Simulation summary

- vertical In2Se3-tet/WTe₂ heterostructure of monolayers: r2SCAN+rVV10 with HSE06 band edges (remark: this method failed a lab check: barrier for holes) band offset VBM(bottom layer) − VBM(top layer) 0.710 eV
- vertical ZrSSe/MoSSe heterostructure of monolayers: r2SCAN+rVV10 with HSE06 band edges (remark: this method failed a lab check: barrier for holes) band offset VBM(bottom layer) − VBM(top layer) 0.692 eV
- vertical SnS₂/phosphorene heterostructure of monolayers: r2SCAN+rVV10 with HSE06 band edges (remark: unreliable, as it has next to no gap; this method failed a lab check: barrier for holes) band offset VBM(bottom layer) − VBM(top layer) 1.836 eV
- vertical phosphorene/WSi₂N₄ heterostructure of monolayers: r2SCAN+rVV10 with HSE06 band edges (remark: this method failed a lab check: barrier for holes) band offset VBM(bottom layer) − VBM(top layer) -0.318 eV
- MoTeSe on WS2: r2SCAN+rVV10 with HSE06 band edges (remark: this method failed a lab check: barrier for holes) band offset VBM(bottom layer) − VBM(top layer) -0.085 eV
- GaTe on HfSSe: r2SCAN+rVV10 with HSE06 band edges (remark: this method failed a lab check: barrier for holes) band offset VBM(bottom layer) − VBM(top layer) -0.501 eV
- vertical GaGeTe/WTe₂ heterostructure of monolayers: r2SCAN+rVV10 with HSE06 band edges (remark: this method failed a lab check: barrier for holes) band offset VBM(bottom layer) − VBM(top layer) 0.572 eV
- vertical PtTeSe/GaSe heterostructure of monolayers: r2SCAN+rVV10 with HSE06 band edges (remark: this method failed a lab check: barrier for holes) band offset VBM(bottom layer) − VBM(top layer) -0.740 eV
- vertical CaFI/MoSTe heterostructure of monolayers: r2SCAN+rVV10 with HSE06 band edges (remark: this method failed a lab check: barrier for holes) band offset VBM(bottom layer) − VBM(top layer) 2.31 eV
- vertical MoSe₂/Bi₂Se₃ heterostructure of monolayers: r2SCAN+rVV10 with HSE06 band edges (remark: this method failed a lab check: barrier for holes) band offset VBM(bottom layer) − VBM(top layer) -0.665 eV
- vertical YOI/MoSi₂N₄ heterostructure of monolayers: r2SCAN+rVV10 with HSE06 band edges (remark: this method failed a lab check: barrier for holes) band offset VBM(bottom layer) − VBM(top layer) 0.896 eV
- vertical BN/HfSe₂ heterostructure of monolayers: r2SCAN+rVV10 with HSE06 band edges (remark: this method failed a lab check: barrier for holes) band offset VBM(bottom layer) − VBM(top layer) 0.799 eV
- vertical PtTeS/HfS₂ heterostructure of monolayers: r2SCAN+rVV10 with HSE06 band edges (remark: this method failed a lab check: barrier for holes) band offset VBM(bottom layer) − VBM(top layer) -0.389 eV
- vertical MgCl₂/HfS₂ heterostructure of monolayers: r2SCAN+rVV10 with HSE06 band edges (remark: this method failed a lab check: barrier for holes) band offset VBM(bottom layer) − VBM(top layer) 2.31 eV
- vertical MoSeS/PtSeS heterostructure of monolayers: r2SCAN+rVV10 with HSE06 band edges (remark: this method failed a lab check: barrier for holes) band offset VBM(bottom layer) − VBM(top layer) -0.395 eV
- vertical MoSeTe/PtS₂ heterostructure of monolayers: r2SCAN+rVV10 with HSE06 band edges (remark: this method failed a lab check: barrier for holes) band offset VBM(bottom layer) − VBM(top layer) -1.78 eV
- Mo0.75W0.25Te2 on PbI2: r2SCAN+rVV10 with HSE06 band edges (remark: this method failed a lab check: barrier for holes) band offset VBM(bottom layer) − VBM(top layer) -1.79 eV
- Mo0.5W0.5S2 on ZrSe2: r2SCAN+rVV10 with HSE06 band edges (remark: this method failed a lab check: barrier for holes) band offset VBM(bottom layer) − VBM(top layer) 0.080 eV
- vertical YOBr/Bi₂Se₃ heterostructure of monolayers: r2SCAN+rVV10 with HSE06 band edges (remark: this method failed a lab check: barrier for holes) band offset VBM(bottom layer) − VBM(top layer) 1.71 eV
- vertical TeO₂/WS₂ heterostructure of monolayers: r2SCAN+rVV10 with HSE06 band edges (remark: this method failed a lab check: barrier for holes) band offset VBM(bottom layer) − VBM(top layer) 0.786 eV